BeMnSe₂ (I-42d, #122) by HSE06 => onset of strong absorption (10 per μm) 3.717 eV, reflectance at 589 nm 18.47 %, refractive index at 589 nm 2.507, extinction coefficient at 589 nm 0.000, refractive index at 193 nm 2.427, extinction coefficient at 193 nm 1.234
ordered InSb₀.₂₅As₀.₇₅ (P-43m, #215) by HSE06 => computed least direct gap 0.21 eV, computed band gap with spin-orbit coupling 0.00 eV
CaPdP2O6 (R3) by MACE-MPA-0 (machine-learned potential) (remark: without LO-TO splitting) => highest zone-center phonon 1157 cm-1
Rb2BeSiTe4 (Fddd) by r²SCAN+rVV10 => computed band gap 1.36 eV
HoPSe₂S₂ (P-1, #2) by r²SCAN+rVV10 => electron mass (at 15° from [110]) 0.65 m_e, electron mass (at 20° from [1−1−1]) 0.82 m_e, electron mass (at 22° from c) 2.1 m_e
MoSi2-type Ti₂Zn (I4/mmm, #139) by MS0 => volume 16.1 Å³/atom
In12SnBi7 (R-3) by r²SCAN+rVV10 => mean Bader basin volume (In) 25.7 Å³, mean Bader basin volume (Sn) 27.0 Å³, mean Bader basin volume (Bi) 33.8 Å³
CdGa₂GeN₄ (Pmn2₁, #31) by r²SCAN+rVV10 => formation energy -0.42 eV/atom
CuAu-I ordered In₀.₅Ga₀.₅As, small electron polaron by r²SCAN+rVV10 (remark: no self-trapped carrier was found) => trapping energy 0.00 eV
film of Fm-3m LaMg₃ (110) on Fd-3m YPt₂ (110) by r²SCAN+rVV10 => work of separation 3.00 J/m², shortest distance across 2.53 Å, contact potential -0.854 eV
Dy₅NiPb₃ (P6₃/mcm, #193) by r2SCAN => interband ε2 (3 eV) 11, interband ε2 (5 eV) 10
Cs2NaYAt6 (Fm-3m) by HSE06 => computed least direct gap 3.62 eV, computed band gap with spin-orbit coupling 2.94 eV, computed least direct gap with spin-orbit coupling 2.94 eV
Ti2V2O7 (C2/m) by HSE06 => computed least direct gap 3.01 eV
Zr₂ZnSi (Amm2, #38), (010) facet, 3.8 Å film by PET-OMat-S (machine-learned potential) => surface energy 1.93 J/m2
ScCo6Ge4Si2 (P6/mmm) by r2SCAN => resistivity times mean free path along worst axis 45.9 ×10⁻¹⁶ Ω m²
MgMn2Au8 (C2/m) by r2SCAN => mean Bader charge (Mg) 1.65 e, mean Bader charge (Mn) 1.02 e, mean Bader charge (Au) -0.46 e